Simulation summary

formula & symmetry & case & functional & remark & result \\
\hline
BaIn$_{2}$P$_{2}$ (0001) & #194 & terminated by half a layer of Ba over P, from the bulk band edges & r2SCAN+rVV10 & The ionisation energy lies outside the usual range, so it may be wrong & surface IP 1.2 eV \\
Y$_{4}$AsSe$_{3}$ & #139 & - & DFT-r2SCAN & - & interband part of Im ε(ω) at a photon energy of 0.5 eV 44; interband part of Im ε(ω) at a photon energy of 0.75 eV 8.1; interband part of Im ε(ω) at a photon energy of 1 eV 3.0; interband part of Im ε(ω) at a photon energy of 1.25 eV 1.7; interband part of Im ε(ω) at a photon energy of 1.5 eV 1.3; interband part of Im ε(ω) at a photon energy of 2 eV 1.1 \\
CaLi & Pm-3m & - & DFT-HSE06 & - & calculated band gap 0.0 eV \\
CaLiBi & #139 & - & WC & without LO-TO splitting & ω$_{max}$(Γ) 308 cm-1 \\